Calculated properties

With r²SCAN, we obtain for tetragonal Fe-Pt compound FePt₈ (space group I4/mmm) a bulk modulus K of 261 GPa. With r²SCAN, we obtain for trigonal Ba-Pd-Ga-Sn compound Ba₂Pd₄GaSn (space group P3̄m1) a V_zz at the Ba nucleus of -15.2 ×10²¹ V/m², a Ba-site field-gradient asymmetry parameter of 0.00, a magnitude of the Ba quadrupole coupling constant of 86.8 MHz, a highest NQR transition frequency for Ba of 43.4 MHz, a V_zz at the Ga nucleus of 10.1 ×10²¹ V/m² and a Ga-site field-gradient asymmetry parameter of 0.00. With r2SCAN with spin-orbit coupling, we obtain for K3In2AlTe6 (space group I4/mcm) a r²SCAN spin-splitting energy ΔE at the VBM of 0.000 meV, a linear spin-splitting coefficient at the valence band maximum (r2SCAN) of 0.00 eV Å, a r2SCAN Rashba fraction of the VBM spin texture of 0.00 %, a spin splitting at the bottom of the conduction band with the r2SCAN meta-GGA of 0.000 meV and a r²SCAN linear spin-splitting constant α_CBM of 0.00 eV Å. Calculations on tetragonal Sc-Ni-Ag compound Sc₃Ni₂Ag (space group P4/mmm) with r²SCAN yield a volume per atom of 17.0 Å³/atom.